Calculated properties

| Compound | Space group | System | Method | Remark | Result |
|---|---|---|---|---|---|
| AlPbO3 | P-31m | +1% uniaxial strain along [11-20] | LAK | - | calculated smallest direct gap 0.725 eV |
| NaInO2 | R-3m | - | revPBE+D3 | - | formation energy -1.69 eV/atom |
| TlLuSe2 | R-3m | at 300 K | r2SCAN+rVV10 | - | frequency below which heat is carried in 100 nm grains (50%) 53 cm-1; frequency below which heat is carried in 100 nm grains (90%) 150 cm-1 |
| LuBi2O4Cl | P4/mmm | - | HSE06 | - | calculated band gap 2.48 eV |
| keutschite (AgCu$_{2}$AsS$_{4}$) | - | (110) slab | r²SCAN | may be polar | surface energy 0.38 J/m2 |
| AcN | R3m, No. 160 | - | optB86b-vdW | - | volume 21.0 Å³/atom |
| K$_{3}$CrPu$_{2}$Se$_{6}$ | C2/m, No. 12 | - | r2SCAN+rVV10 | - | magnetic moment 1.08 μB/atom |
| Ba$_{2}$Gd(BO$_{3}$)$_{2}$Cl | P2$_{1}$/m, No. 11 | - | r²SCAN | without LO-TO splitting | highest zone-center phonon 1344 cm-1 |
| Ag4TiSe4 | I-42m | - | PET-OMAD-S+D3(BJ) (machine-learned potential) | - | lowest optical phonon at the zone centre (negative if imaginary) 13.56 cm⁻¹ |
| A15 Mo$_{3}$Sn | Pm-3n, No. 223 | - | the RPA on formation and cohesion (on r2SCAN's orbitals) | - | cohesive energy by the RPA 5.60 eV per atom |
| glassy Si$_{0.68}$Ca$_{0.32}$O$_{x}$ | - | - | r2SCAN+rVV10 | a learned potential made the glass; this method failed its lab check; its conductivities tend to be low | Allen-Feldman thermal conductivity at 300 K 0.827 W/(m K); thermal diffusivity at 300 K 0.431 mm²/s |
| orthorhombic Ba2SiO4 | Pnma | (001) surface, ending in Ba over 2 O, from the bulk band edges | r²SCAN | - | surface ionization energy 4.32 eV |
| HfCo$_{6}$Al$_{5}$ | Cmmm, No. 65 | - | r²SCAN | - | elastic constant (C11) 337 GPa; elastic constant (C12) 57.5 GPa; elastic constant (C13) 107 GPa; elastic constant (C22) 340 GPa; elastic constant (C23) 104 GPa; elastic constant (C33) 334 GPa |
| LuSe$_{2}$Br$_{2}$ | P-1, No. 2 | - | r2SCAN+rVV10 | - | electron mass (at 11° from c) 3.0 m_e; electron mass (at 6° from a) 4.0 m_e; electron mass (at 12° from the normal to the ac plane) 20 m_e |
| orthorhombic RuB$_{2}$ (100) | - | 7.1 Å film | GGA-PBEsol | - | work function 5.03 eV |
| Fe$_{2}$CoAl | F-43m, No. 216 | - | r²SCAN | - | plasma frequency 6.36 eV; rms Fermi velocity 4.80 ×10⁵ m/s; resistivity times mean free path 7.73 ×10⁻¹⁶ Ω m²; spin polarisation of current 71 % |
| Hf2W3CN4 | P3m1 | - | r²SCAN | - | volume 10.8 Å³/atom |
| La$_{2}$Pt$_{3}$ | Cmce, No. 64 | - | r²SCAN | - | wavelength (dip in reflectance) 630 nm; reflectance (dip in reflectance) 45 % |
| Mo$_{2}$W$_{5}$ | R-3m, No. 166 | - | HSE06 | - | calculated band gap 0.00 eV |
| ZrMo$_{5}$ | P4/mmm, No. 123 | - | GGA-PBEsol | - | density of states within about 0.2 eV of the Fermi level 0.592 states/eV per atom; shear modulus (Hill average) 99.17 GPa; Young's modulus (Hill average) 260.2 GPa; elastic constant C11 421.0 GPa; elastic constant C12 145.5 GPa; elastic constant C13 143.5 GPa |
| Cs2Mg3HfSe6 | P21/c | - | r2SCAN+rVV10 | - | formation energy -1.51 eV/atom |
| AcWO$_{4}$Cl | P2$_{1}$/c, No. 14 | - | DD-r2SCANH with spin-orbit coupling | - | excess of the least direct gap over the band gap by DD-r2SCANH 0.02 eV |
| PtCu3Zn | C2/m | - | r²SCAN | - | mean interband ε2 from 800 to 2500 nm 32 |
| Cs$_{3}$WCl$_{2}$F$_{6}$ | C2/m, No. 12 | - | r2SCAN+U | - | distance to the next valence band of its spin 0.57 eV; distance to the valence top of the other spin 0.63 eV |